Q: What does r2SCAN+U give for divanadium trioxide (space group Iba2, no. 45)?
A: The V-projected ⟨ωph⟩ is 289 cm⁻¹ and the O-projected ⟨ωph⟩ is 457 cm⁻¹.

Q: What does DFT (r2SCAN) give for Ta4N5 (space group I4/m)?
A: The Ta-projected ⟨ωph⟩ is 146 cm⁻¹ and the N-projected ⟨ωph⟩ is 548 cm⁻¹.

Task: estimate the r2SCAN+rVV10 result for In5CuSe8 (space group F-43m, no. 216).
Answer: centroid of the phonon DOS 130 cm⁻¹, TD derived from the average phonon frequency 250 K, largest phonon DOS gap 12 cm⁻¹, vibrational zero-point energy 24.3 meV/atom and cv at 298 K 0.265 J/g·K

Task: estimate the r2SCAN+rVV10 result for Sn4MgTe5 (space group R-3m, no. 166).
Answer: centroid of the phonon DOS 88 cm⁻¹, TD derived from the average phonon frequency 168 K, largest phonon DOS gap 0 cm⁻¹, vibrational zero-point energy 16.3 meV/atom and cv at 298 K 0.216 J/g·K

Task: estimate the DFT (r2SCAN) result for Tb2S3 (space group Pnma).
Answer: Tb-projected ⟨ωph⟩ 110 cm⁻¹ and S-projected ⟨ωph⟩ 240 cm⁻¹

Task: estimate the DFT (r2SCAN) result for hexagonal GaInO3.
Answer: In-projected ⟨ωph⟩ 172 cm⁻¹, Ga-projected ⟨ωph⟩ 244 cm⁻¹ and O-projected ⟨ωph⟩ 457 cm⁻¹

Task: estimate the DFT (r2SCAN) result for RhYBa3O6 (space group R-3c, no. 167).
Answer: Ba-projected ⟨ωph⟩ 110 cm⁻¹, Y-projected ⟨ωph⟩ 206 cm⁻¹, Rh-projected ⟨ωph⟩ 234 cm⁻¹ and O-projected ⟨ωph⟩ 367 cm⁻¹

Task: estimate the DFT (r2SCAN) result for Cr6GaAl (space group Pm-3).
Answer: Cr-projected ⟨ωph⟩ 188 cm⁻¹, Ga-projected ⟨ωph⟩ 171 cm⁻¹ and Al-projected ⟨ωph⟩ 295 cm⁻¹

Q: What does r2SCAN+rVV10 give for Mn2TeS6 (space group C2/m, no. 12)?
A: The Mn-projected ⟨ωph⟩ is 226 cm⁻¹, the Te-projected ⟨ωph⟩ is 123 cm⁻¹ and the S-projected ⟨ωph⟩ is 235 cm⁻¹.

Q: What does r2SCAN+rVV10 give for C5H5ClCuN2O3 (space group C2/c)?
A: The Cu-projected ⟨ωph⟩ is 200 cm⁻¹, the C-projected ⟨ωph⟩ is 897 cm⁻¹, the O-projected ⟨ωph⟩ is 460 cm⁻¹, the N-projected ⟨ωph⟩ is 760 cm⁻¹, the H-projected ⟨ωph⟩ is 1683 cm⁻¹ and the Cl-projected ⟨ωph⟩ is 155 cm⁻¹.

Task: estimate the DFT (r2SCAN) result for LaNiIn (space group P-62m).
Answer: La-projected ⟨ωph⟩ 93 cm⁻¹, Ni-projected ⟨ωph⟩ 107 cm⁻¹ and In-projected ⟨ωph⟩ 107 cm⁻¹

Task: estimate the DFT (r2SCAN) result for Zn3B7O13F (space group R3c).
Answer: Zn-projected ⟨ωph⟩ 170 cm⁻¹, B-projected ⟨ωph⟩ 880 cm⁻¹, O-projected ⟨ωph⟩ 612 cm⁻¹ and F-projected ⟨ωph⟩ 238 cm⁻¹